Simulation summary

At the PBEsol level, V3NiSi4 (R3) shows a unit cell volume (hexagonal axes) of 299.7 Å³, a number of atoms in the cell of 24 and a volume per atom of 12.49 Å³.
According to r2SCAN, Hf3ZrIn2C2 (P3m1) has a unit cell volume of 141.9 Å³, a number of formula units Z of 1 and a volume per atom of 17.74 Å³.
At the MACE-MPA-0 (machine-learned potential) level, K2Na2OBr2 (I4/mmm) shows a unit-cell volume (14 atoms) of 401.7 Å³.
According to PBE, CsBa4Pt4Au (Cm) has a unit-cell volume of 1318 Å³, a number of atoms in the cell of 40 and a volume per atom of 32.95 Å³.
At the r2SCAN level, V2GaN (P6_3/mmc) shows a unit cell volume of 92.32 Å³ and a number of atoms in the cell of 8.
At the MACE-MPA-0+D3(BJ) (machine-learned potential) level, HgZnSeTe (R3m) shows a cell volume V (hexagonal axes) of 346.3 Å³ and a number of atoms in the cell of 12.
At the HSE06 level, RbCdIrBr6 (P312) shows a unit cell volume of 318.3 Å³ and a number of formula units Z of 1.
At the PBEsol level, YAgF4 (P4/mmm) shows a conventional cell volume (Z = 1) of 83.93 Å³.
At the PBEsol level, NiTaO4 (I4_1md) shows a conventional cell volume of 251.1 Å³ and a number of atoms in the cell of 24.
According to r2SCAN, Cr5B4 (Cmcm) has a volume of the conventional unit cell (Z = 4) of 319.0 Å³.
At the r2SCAN level, Ba3Ca2Au3 (Cmcm) shows a unit-cell volume of 1119 Å³ and a number of formula units Z of 4.
According to r2SCAN+SOC, TaMoRuPt (Pmmm) has a unit-cell volume of 61.25 Å³, a number of atoms in the cell of 4 and a volume per atom of 15.31 Å³.
According to r2SCAN+D3(BJ)-ATM, TiRhPdCu (Pmmm) has a volume of the unit cell of 54.38 Å³, a number of formula units Z of 1 and a volume per atom of 13.60 Å³.
According to r2SCAN, HfW2AlC2 (P6_3/mmc) has a unit cell volume (Z = 2) of 154.6 Å³.
At the r2SCAN+rVV10 level, zinc metagermanate (R32) shows a unit cell volume (hexagonal axes, 30 atoms) of 290.8 Å³.
At the PET-OMAD-S (machine-learned potential) level, Pb2Sn2S3Te (P-1) shows a unit cell volume of 211.3 Å³ and a number of formula units Z of 1.
According to PBE, RuIrCo (Imm2) has a unit cell volume of 78.09 Å³, a number of atoms in the cell of 6 and a volume per atom of 13.02 Å³.
At the r2SCAN level, MgHgZnS3 (Imm2) shows a unit cell volume of 271.3 Å³ and a number of formula units Z of 2.
According to r2SCAN, Hf3GeSi2O12 (C2/c) has a unit-cell volume (72 atoms) of 715.0 Å³.
According to r2SCAN, Mg2RuRh (I4/mmm) has a unit cell volume of 120.9 Å³ and a number of formula units Z of 2.
According to r2SCAN, AlYSc2O6 (R32) has a volume of the conventional unit cell (hexagonal axes, 30 atoms) of 359.6 Å³ and a volume per atom of 11.99 Å³.
At the r2SCAN+D4 level, tungsten(VI) dichloride dioxide (Cc) shows a unit cell volume of 418.0 Å³ and a number of formula units Z of 4.
According to r2SCAN, Rb2CaCl2I2 (I4/mmm) has a volume of the unit cell of 537.8 Å³, a number of formula units Z of 2 and a volume per atom of 38.41 Å³.
According to MACE-MPA-0+D3(BJ) (machine-learned potential), WZ indium(III) phosphide has a cell volume (4 atoms) of 103.5 Å³.